Calculated properties

trigonal GaB2P3 in #156
functional: GGA-PBE
unit cell volume (6 atoms): 88.14 Å³
volume per atom: 14.69 Å³

Sr2IrRuFe2Pb4 in C222
functional: GGA-PBEsol
volume of the conventional unit cell (20 atoms): 461.2 Å³

monoclinic Sr2Ca2MgCdP4 in #8
functional: GGA-PBEsol
unit cell volume: 484.1 Å³
number of formula units Z: 2
volume per atom: 24.21 Å³

orthorhombic TaVC2 in #44
functional: PET-OMat-S (machine-learned potential)
unit-cell volume: 83.79 Å³
number of formula units Z: 2